| formula | symmetry | method | result |
|---|---|---|---|
| chalcopyrite copper aluminum disulfide | - | LDA | conventional cell volume (16 atoms) 282.2 Å³ |
| LaTaN2S | P4mm | r2SCAN | conventional cell volume (Z = 1) 90.06 Å³; volume per atom 18.01 Å³ |
| NbSb4V | Cm | MACE-MPA-0 (machine-learned potential) | conventional cell volume 263.6 Å³; number of formula units Z 2 |
| Ba3CaW2O6F8 | P1 | PBEsol | conventional cell volume 294.5 Å³; number of atoms in the cell 20 |
| NaTe | P2_1/c | r2SCAN+rVV10 | conventional cell volume 232.0 Å³; number of atoms in the cell 8 |
| hexagonal MnNiSi | - | r2SCAN | conventional cell volume 71.46 Å³; number of formula units Z 2; volume per atom 11.91 Å³ |
| BaFe4La3O12 | R32 | r2SCAN+U | conventional cell volume (hexagonal axes) 731.4 Å³; number of formula units Z 3 |
| zinc-blende gallium phosphide | F-43m | PBE+D3(BJ) | conventional cell volume 165.2 Å³; number of formula units Z 4 |